First-principles data

compound; functional; remark; vibrational entropy S_vib at room temperature [k_B per atom]; zero-point energy per atom [meV per atom]
(Bi2O3)0.493(PbO)0.507 glass; r²SCAN+rVV10; "a learned potential made the glass; the cells have voids"; 3.86; 45.4
B0.5Y0.32Al0.18O1.091N0.273 glass; r²SCAN+rVV10; a learned potential made the glass; 1.80; 102
amorphous Ti48Ta25Hf7Te20 oxide; r²SCAN+rVV10; a learned potential made the glass; 2.37; 71.2
In17Ge40Te43 glass; r²SCAN+rVV10; a learned potential made the glass; 5.47; 21.0
Si58N15O10H17 glass (2.235 g/cc); r²SCAN+rVV10; a learned potential made the glass; 1.77; 107
Ge35Sb31Se25S9 glass; r²SCAN+rVV10; a learned potential made the glass; 4.87; 26.3
As12Sb31Te5Se52 glass; r²SCAN+rVV10; a learned potential made the glass; 5.40; 22.3
(SiO2)0.87(CaO)0.13 glass; r²SCAN+rVV10; a learned potential made the glass; 1.80; 100